First-principles data

1. amorphous Ge$_{23}$Se$_{77}$: r2SCAN+rVV10 (remark: a learned potential made the glass) average BEC of Ge 2.36 e, average BEC of Se -0.70 e